Calculated properties

crystal  symmetry  method  remark  result
Fe-Zn compound Fe₅Zn₄  #139  DFT-r2SCAN  -  conventional cell volume (18 atoms) 225.2 Å³
CaLaSi₂ (calcium lanthanum silicide)  #63  DFT-r2SCAN  -  conventional cell volume 397.8 Å³; number of formula units Z 4
In₂GaAlP₄ (indium gallium aluminum phosphide)  #6  optB88-vdW  -  conventional cell volume 189.1 Å³; number of formula units Z 1; volume per atom 23.64 Å³
Mg₃Hg₁₂RuSe₁₆ (magnesium mercury ruthenium selenide)  #8  r2SCAN+rVV10  -  conventional cell volume 1773 Å³; number of formula units Z 2
EuInCl₃ (europium indium chloride)  #63  r2SCAN+rVV10  -  conventional cell volume (Z = 4) 590.2 Å³
Y-Cu-Al compound Y₅Cu₄Al  #123  DFT-r2SCAN  -  conventional cell volume 213.2 Å³; number of atoms in the cell 10
RbAlO₂ (rubidium aluminum oxide)  #227  DFT-r2SCAN  -  conventional cell volume 516.8 Å³; number of atoms in the cell 32
Zr-Ta-Ti compound ZrTa₂Ti₃  #123  SevenNet-0 (machine-learned potential)  doubtful: it relaxed to a cell whose proportions differ from the given one's by over 8%  conventional cell volume 111.0 Å³; number of formula units Z 1; volume per atom 18.50 Å³